Crystal & Space group & System & Functional & Film's refractive index n at 365 nm & Film's extinction coefficient k at 365 nm \\
\hline
trineptunium octoxide (Np$_{3}$O$_{8}$) & Pm & gap: own, wavelength: 365, period: 100, width: 30, height: 150 & r2SCAN, with independent particles & 2.73 & 1.14 \\
Ag$_{3}$Ru$_{4}$Te$_{8}$Cl$_{3}$ & Pmn2$_{1}$ & gap: HSE06, wavelength: 365, period: 100, width: 30, height: 150 & r2SCAN with the gap of HSE06, with independent particles & 3.62 & 2.12 \\
SrAlSi & P-6m2 & gap: HSE06, wavelength: 365, period: 100, width: 30, height: 150 & PBEsol, with independent particles & 3.00 & 2.80 \\